Simulation summary

r2SCAN+rVV10 run on ordered Na₀.₅Li₀.₅AgCl₃ (C2/c) finished: mean Bader charge (Na) = 0.87 e, mean Bader charge (Li) = 0.91 e, mean Bader charge (Ag) = 0.81 e, mean Bader charge (Cl) = -0.57 e
DFT-r2SCAN run on Pt₄Au₅P (C2/m) finished: density = 18.10 g/cm³, energy above competing phases = 17 meV/atom, cohesive energy = 4.46 eV/atom, states at Fermi level = 0.33 per eV per atom
DFT-HSE06 run on Ga₄Al₂PSb₅ (P3m1) finished: theoretical band gap = 0.5 eV
DFT-r2SCAN run on ZnNi(CN)₄ (P4₂/mcm) finished: hole mass (in the ab plane) = 34 m_e
DFT-r2SCAN run on orthorhombic DyAlO₃ finished: lattice thermal conductivity in its best direction at 300 K by the Boltzmann equation in r2SCAN = 12.34 W/(m K)
r2SCAN and HSE06 run on Sr₂CuCrO₃S (P4/nmm) finished: strongest infrared line = 530 cm-1, strongest infrared line's intensity = 1642 km/mol, total infrared intensity = 5576 km/mol, highest polar longitudinal frequency = 704 cm-1
r2SCAN with HSE06 band edges run on orthorhombic CaBi₂Ta₂O₉, N dopant on an O site, 8b site (0.09, 0.45, 0.15) finished: zero phonon line (electron capture at charge 0) = 2.89 eV, relaxation energy (electron capture at charge 0) = 1.10 eV, mean phonon energy (electron capture at charge 0) = 57 meV, lower bound on the Huang Rhys factor (electron capture at charge 0) = 19.4, emission peak if radiative (electron capture at charge 0) = 1.79 eV
r2SCAN + SOC run on AgBiSnS3 (P21/m), electrons (remark: The undoped crystal's own electrons and holes change the coefficient by 10 μV/K or more up to 10¹⁸ per cm³ at 900 K, and the second set's often at heavier doping and lower temperature too. Those values hang on the gap, and on giving electrons and holes the same relaxation time. r2SCAN usually makes a gap too narrow. HSE06 gives these bands a gap of 1.23 eV) finished: highest power factor over relaxation time (300 K) = 16 ×10¹⁰ W/(m K² s), highest power factor over relaxation time (600 K) = 37 ×10¹⁰ W/(m K² s), highest power factor over relaxation time (900 K) = 51 ×10¹⁰ W/(m K² s)
r2SCAN with HSE06 band edges run on Mg5SeS4 (I4/mmm), Fe on Mg's site, site 2a at 0 0 0 finished: zero phonon line (electron capture at charge +1) = 2.28 eV, relaxation energy (electron capture at charge +1) = 0.41 eV, mean phonon energy (electron capture at charge +1) = 40 meV, lower bound on the Huang Rhys factor (electron capture at charge +1) = 10.4, classical barrier to nonradiative capture (electron capture at charge +1) = 2.13 eV, emission peak if radiative (electron capture at charge +1) = 1.87 eV
DFT-r2SCAN run on Ba2Ag4Au3In (P-4m2) (remark: metallic, and in good metals electrons carry most of the heat) finished: bulk over shear modulus = 4.81, longitudinal sound speed = 2.81 km/s, transverse sound speed = 1.13 km/s, mean sound speed = 1.29 km/s, Debye temperature = 131 K, minimum lattice thermal conductivity = 0.33 W/(m K)
r2SCAN + SOC run on chalcopyrite InAlAs2 (I-42d), holes finished: highest power factor over relaxation time (300 K) = 9.5 ×10¹⁰ W/(m K² s), highest power factor over relaxation time (600 K) = 34 ×10¹⁰ W/(m K² s), highest power factor over relaxation time (900 K) = 65 ×10¹⁰ W/(m K² s)
DFT-r2SCAN run on Al₂CrS₄ (Fd3̄m) finished: permittivity at 633 nm (ε1) = 5.0, permittivity at 633 nm (ε2) = 0.04
r2SCAN with HSE06 band edges run on crystalline ScTaC₂ gate on a-ZrO₂, interfacial oxygen 7 nm⁻² (remark: a learned potential made the glass; doubtful) finished: hole barrier = 4.202 eV
DFT-PBEsol run on TiWB₂ (Pmc2₁) finished: elastic Debye temperature = 725.5 K
r2SCAN+rVV10 run on Cs2CeCl6 (P-3m1) finished: field gradient Vzz (Cs) = -0.98 ×10²¹ V/m², field gradient's asymmetry (Cs) = 0.00, quadrupole coupling size (Cs) = 0.081 MHz, highest NQR line (Cs) = 0.017 MHz, field gradient Vzz (Ce) = 3.14 ×10²¹ V/m², field gradient's asymmetry (Ce) = 0.00
DFT-r2SCAN run on Sc₆GeS₄ (Cmcm) finished: interband ε2 (0.5 eV) = 78, interband ε2 (0.75 eV) = 38, interband ε2 (1 eV) = 30, interband ε2 (1.25 eV) = 23, interband ε2 (1.5 eV) = 17, interband ε2 (2 eV) = 7.4